Computed values

With RPA@r2SCAN, we obtain for monoclinic BaSrPdPtH8 (#8) a formation energy referenced to the C2/m phases of Ba2PdPtH8 and Sr2PdPtH8 of 2.042 meV per atom.